Task: estimate the at 800 nm, r2SCAN carried to HSE06's gap by Miller's rule result for Sb2(NH3)O3 [P31m] (wavelength: 800).
Answer: largest effective NLO coefficient among phase-matching directions at 800 nm 0.85 pm/V, phase-matched second-harmonic figure of merit d_eff²/n³ at a fundamental wavelength of 800 nm 0.10 pm²/V², powder-averaged SHG coefficient at 800 nm 1.93 pm/V and largest second-harmonic d coefficient for all-parallel polarisations at a fundamental wavelength of 800 nm 3.88 pm/V